DFT-PBEsol gives InGaPAs [Pm] a cell volume V of 191.6 Å³, a number of formula units Z of 2 and a volume per atom of 23.95 Å³.
DFT (r2SCAN) gives tetragonal Ba-Sr compound Ba7Sr8 [No. 136] a cell volume V (30 atoms) of 1859 Å³ and a volume per atom of 61.96 Å³.
DFT-PBEsol predicts that GaAlSb2 [R3m] has a cell volume V (hexagonal axes) of 346.3 Å³ and a number of formula units Z of 3.
SevenNet-0 (machine-learned potential) gives orthorhombic GeO2 [No. 33] a cell volume V of 195.6 Å³ and a number of atoms in the cell of 12.
hybrid DFT (HSE06) predicts that triclinic ordered VNi4Al0.5Ga0.5 [No. 2] has a cell volume V of 134.2 Å³ and a number of atoms in the cell of 12.
r2SCAN+U gives monoclinic ordered W0.5Mo0.5O2 [No. 14] a cell volume V of 140.8 Å³ and a number of atoms in the cell of 12.
DFT (r2SCAN) gives tetragonal Ni-Rh-Ga compound Ni12RhGa3 [No. 123] a cell volume V of 179.0 Å³ and a number of formula units Z of 1.
DFT-PBEsol gives tetragonal Co-Ag compound CoAg [No. 99] a cell volume V of 81.67 Å³, a number of atoms in the cell of 6 and a volume per atom of 13.61 Å³.